DFT results

Task: estimate the r2SCAN result for NiMnS2 [P3m1].
Answer: cell volume 70.12 Å³, number of formula units Z 1 and volume per atom 17.53 Å³

Q: What does PBEsol give for cubic tin telluride?
A: The conventional cell volume is 248.5 Å³ and the number of atoms in the cell is 8.